Computed values

[HSE06+SOC] MgCdTeSe in R3m, electrons: thermoelectric power (TEP) at 600 K with doping of 1e+18 per cubic centimetre = -354 μV/K, thermoelectric power (TEP) at 600 K with doping of 1e+19 per cubic centimetre = -170 μV/K, thermoelectric power (TEP) at 600 K with doping of 1e+20 per cubic centimetre = -54 μV/K
[r²SCAN+SOC] Ag₂CuSbS₄ in I4̄2m, n-type carriers (remark: The undoped crystal's own electrons and holes change the coefficient by 10 μV/K or more up to 10¹⁸ per cm³ at 300 K, up to 10¹⁹ at 600 K and up to 10²⁰ at 900 K, and the second set's often at heavier doping and lower temperature too. Those values hang on the gap, and on giving electrons and holes the same relaxation time. r2SCAN usually makes a gap too narrow. HSE06 gives these bands a gap of 0.68 eV): thermoelectric power (TEP) at 600 K with doping of 1e+18 per cubic centimetre = -65 μV/K, thermoelectric power (TEP) at 600 K with doping of 1e+19 per cubic centimetre = -109 μV/K, thermoelectric power (TEP) at 600 K with doping of 1e+20 per cubic centimetre = -129 μV/K